Formula & Symmetry & System & Method & Remark & Result \\
\hline
AlSb (aluminium antimonide) & P42/mnm & positive charge carriers (holes) & HSE06 with spin–orbit coupling & - & S (600 K, doping 1e+18 cm⁻³) 506 μV K⁻¹; S (600 K, doping 1e+19 cm⁻³) 314 μV K⁻¹; S (600 K, doping 1e+20 cm⁻³) 157 μV K⁻¹; S (600 K, doping 1e+21 cm⁻³) 56 μV K⁻¹ \\
beta-trisilicon tetranitride & P63/m & complex formed by a boron substitutional on silicon and a boron substitutional on silicon (BSi–BSi) & DFT-HSE06 & the host may rearrange around B_Si–B_Si(+1) & pairing energy for Fermi level at the valence band maximum (positive if bound) 1.68 eV \\
C8H14F3PS & P-1 & - & r2SCAN+rVV10 shifted to the HSE06 gap & - & direct-transition absorption onset at α = 1 × 10⁴ cm⁻¹ 5.28 eV; calculated onset energy in excess of the band gap Eg 0.04 eV; direct-transition absorption onset at α = 10 × 10⁴ cm⁻¹ 5.46 eV; α_direct at λ = 589 nm 0.00 per μm; ideal solar cell efficiency η (thickness L = 0.5 μm, direct absorption) 0.0 % \\
Sc6MnCu5 & Immm & - & DFT-r2SCAN & - & orbital-resolved DOS at EF for Sc 3d (eV⁻¹ per Sc atom) 0.74; orbital-resolved DOS at EF for Mn 3d (eV⁻¹ per Mn atom) 0.46; orbital-resolved DOS at EF for Cu 3d (eV⁻¹ per Cu atom) 0.11 \\
Mg5PdIn2 & I4/mmm & - & DFT-r2SCAN & - & ΔHf -0.22 eV atom⁻¹ \\
amorphous Al0.53Y0.47O0.83N0.447 & - & - & r2SCAN+rVV10 & a learned potential made the glass & minimum thermal conductivity κ_min at 300 K from the Cahill model 1.1 W/mK; Cahill-Pohl minimum thermal conductivity at high temperature 1.3 W/mK; longitudinal sound speed cL 6.48 km/s; transverse speed of sound 3.47 km/s \\
delta-Ni2Al3 & P-3m1 & - & DFT-r2SCAN & - & average phonon frequency of the Ni atoms 210 1/cm; average phonon frequency of the Al atoms 289 1/cm \\
Sr2WN3 & P-1 & electron transport & HSE06 with spin–orbit coupling & - & S (600 K, doping 1e+18 cm⁻³) -607 μV K⁻¹; S (600 K, doping 1e+19 cm⁻³) -409 μV K⁻¹; S (600 K, doping 1e+20 cm⁻³) -219 μV K⁻¹; S (600 K, doping 1e+21 cm⁻³) -69 μV K⁻¹ \\